r2SCAN gives yttrium platinum oxide (Y₅Pt₂O₁₂) [C2/m, No. 12] a cell volume V of 503.9 Å³ and a number of atoms in the cell of 38.

r²SCAN+rVV10 predicts that ytterbium zinc antimonide (YbZn₂Sb₂) [P3̄m1, No. 164] has a volume of the conventional unit cell (Z = 1) of 122.8 Å³ and a volume per atom of 24.55 Å³.